When NH₄B₃O₅ [C2/c, No. 15] is calculated with r2SCAN, the 2p-projected electron count per N site in the occupied bands is 4.2, the N 2p-band center vs. VBM (occupied states) is -6.90 eV, the 1s-projected electron count per H site in the occupied bands is 0.5, the H 1s-band center vs. VBM (occupied states) is -7.07 eV, the 2p-projected electron count per B site in the occupied bands is 1.1 and the B 2p-band center vs. VBM (occupied states) is -5.31 eV.
When NiPt₇Cu₄ [P3̄m1, No. 164] is calculated with r2SCAN, the 3d-projected electron count per Ni site in the occupied bands is 8.7, the DOS-weighted average of E − E_F over occupied Ni 3d states is -2.41 eV, the 5d-projected electron count per Pt site in the occupied bands is 9.0, the DOS-weighted average of E − E_F over occupied Pt 5d states is -3.44 eV, the 3d-projected electron count per Cu site in the occupied bands is 9.8 and the DOS-weighted average of E − E_F over occupied Cu 3d states is -2.33 eV.
When La₄As₂N₂Se [C2/m, No. 12] is calculated with r2SCAN+rVV10, the 4p-projected electron count per As site in the occupied bands is 3.7, the DOS-weighted average of E − E_F over occupied As 4p states is -2.39 eV, the 2p-projected electron count per N site in the occupied bands is 3.8, the DOS-weighted average of E − E_F over occupied N 2p states is -2.25 eV, the 4p-projected electron count per Se site in the occupied bands is 4.6 and the DOS-weighted average of E − E_F over occupied Se 4p states is -3.35 eV.
When Ba(NH₃)₂(BH₄)₂ [Pnc2, No. 30] is calculated with r2SCAN+rVV10, the 5p-projected electron count per Ba site in the occupied bands is 6.0, the Ba 5p-band center vs. VBM (occupied states) is -10.28 eV, the 2p-projected electron count per B site in the occupied bands is 2.9, the B 2p-band center vs. VBM (occupied states) is -1.13 eV, the 2p-projected electron count per N site in the occupied bands is 4.4 and the N 2p-band center vs. VBM (occupied states) is -3.39 eV.
When AlCrSbO₆ [P4₂nm, No. 102] is calculated with r2SCAN+U, the 5p-projected electron count per Sb site in the occupied bands is 1.1, the Sb 5p-band center vs. VBM (occupied states) is -5.25 eV, the 2p-projected electron count per O site in the occupied bands is 5.0 and the O 2p-band center vs. VBM (occupied states) is -3.14 eV.
When C₈H₇F₃O [P2₁2₁2₁, No. 19] is calculated with r2SCAN+rVV10, the 2p-projected electron count per F site in the occupied bands is 5.2 and the F 2p-band center vs. VBM (occupied states) is -5.99 eV.
When La₃Rh₂Ge₇ [Cmmm, No. 65] is calculated with r2SCAN, the 5d-projected electron count per La site in the occupied bands is 2.2, the DOS-weighted average of E − E_F over occupied La 5d states is -2.77 eV, the 4f-projected electron count per La site in the occupied bands is 0.2, the DOS-weighted average of E − E_F over occupied La 4f states is -1.58 eV, the 4d-projected electron count per Rh site in the occupied bands is 8.3 and the DOS-weighted average of E − E_F over occupied Rh 4d states is -2.98 eV.
When Rb₂MgPu₂Se₆ [C2/m, No. 12] is calculated with r2SCAN+rVV10, the 4p-projected electron count per Rb site in the occupied bands is 6.0, the Rb 4p-band center vs. VBM (occupied states) is -10.63 eV, the 6d-projected electron count per Pu site in the occupied bands is 2.4, the 5f-projected electron count per Pu site in the occupied bands is 5.1, the Pu 5f-band center vs. VBM (occupied states) is -1.31 eV and the 4p-projected electron count per Se site in the occupied bands is 4.7.
When Co₂Pt [I4/mmm, No. 139] is calculated with r2SCAN, the 3d-projected electron count per Co site in the occupied bands is 7.7, the DOS-weighted average of E − E_F over occupied Co 3d states is -2.76 eV, the 5d-projected electron count per Pt site in the occupied bands is 9.0 and the DOS-weighted average of E − E_F over occupied Pt 5d states is -3.92 eV.
We ran r2SCAN+rVV10 on C5H8LiNO4 [P1] and found that its 1s-projected electron count per H site in the occupied bands is 0.6 and its H 1s-band center vs. VBM (occupied states) is -5.20 eV.
When LaAu₅Ga₂ [Immm, No. 71] is calculated with r2SCAN, the 4s-projected electron count per Ga site in the occupied bands is 1.3, the DOS-weighted average of E − E_F over occupied Ga 4s states is -6.88 eV, the 4p-projected electron count per Ga site in the occupied bands is 2.5 and the DOS-weighted average of E − E_F over occupied Ga 4p states is -3.49 eV.
We ran r2SCAN on Y2Pt12Si7 [P-3] and found that its 4d-projected electron count per Y site in the occupied bands is 2.1, its DOS-weighted average of E − E_F over occupied Y 4d states is -3.46 eV, its 5d-projected electron count per Pt site in the occupied bands is 9.0, its DOS-weighted average of E − E_F over occupied Pt 5d states is -4.39 eV, its 3p-projected electron count per Si site in the occupied bands is 2.9 and its DOS-weighted average of E − E_F over occupied Si 3p states is -5.16 eV.